First-principles data

[PET-OMat-S (machine-learned potential)] MgAgAs-type TiPtGe: unit cell volume = 214.8 Å³, number of atoms in the cell = 12, volume per atom = 17.90 Å³
[r2SCAN+rVV10] TlAgCdSe2 in R3m: unit cell volume (hexagonal axes, 15 atoms) = 404.8 Å³
[r2SCAN] Zr3Sb2Se in #71: volume of the conventional unit cell = 282.6 Å³, number of formula units Z = 2
[LDA] ClF3 in Cmc21: volume of the unit cell = 205.6 Å³, number of formula units Z = 4
[PET-OMAD-S (machine-learned potential)] Li4Zn3 in #139: conventional cell volume (14 atoms) = 209.6 Å³
[r2SCAN] MnFeAl in P63/mmc: conventional cell volume = 80.16 Å³, number of formula units Z = 2
[r2SCAN+U] K2NiPdF6 in #225: volume of the unit cell = 566.4 Å³, number of formula units Z = 4
[r2SCAN] CmPd3 in #221: unit-cell volume = 70.85 Å³, number of atoms in the cell = 4, volume per atom = 17.71 Å³
[r2SCAN] Al2Ir in #47: cell volume = 84.88 Å³, number of formula units Z = 2, volume per atom = 14.15 Å³
[r2SCAN] MgHg5Se6 in #155: conventional cell volume (hexagonal axes, 36 atoms) = 1043 Å³, volume per atom = 28.96 Å³
[r2SCAN] WRh4 in I4/mmm: unit-cell volume (10 atoms) = 141.7 Å³, volume per atom = 14.17 Å³
[PET-OMAD-S (machine-learned potential)] Ir5Pd in #164: conventional cell volume (6 atoms) = 84.56 Å³
[r2SCAN] PbV2O6 in C2/m: unit cell volume (Z = 2) = 274.7 Å³
[r2SCAN] MgCoGa2 in #14: volume of the unit cell = 237.9 Å³, number of atoms in the cell = 16
[r2SCAN] Zr3Ti3MgSe2 in #189: unit cell volume = 165.9 Å³, number of atoms in the cell = 9
[PBEsol] YMn3Nb3Ge6 in P6mm: volume of the unit cell = 209.1 Å³, number of atoms in the cell = 13
[SCAN] Al3B2As5 in I-4m2: volume of the conventional unit cell = 377.5 Å³, number of formula units Z = 2
[r2SCAN] tetraindium tritelluride in #58: unit cell volume (Z = 4) = 929.3 Å³
[BEEF-vdW] Ag4Co in #87: unit-cell volume = 173.1 Å³, number of formula units Z = 2
[r2SCAN] NaKSeO4 in #82: conventional cell volume (Z = 2) = 284.9 Å³
[r2SCAN] Cs2Mo9Te10 in #148: unit-cell volume (hexagonal axes, 126 atoms) = 3730 Å³
[HSE06] In6P2As3Sb in #115: volume of the conventional unit cell (12 atoms) = 342.4 Å³
[r2SCAN0] Sr4CaO5 in #12: unit cell volume (20 atoms) = 325.8 Å³
[r2SCAN] Nb6CoRu5 in C2/m: cell volume = 373.7 Å³, number of atoms in the cell = 24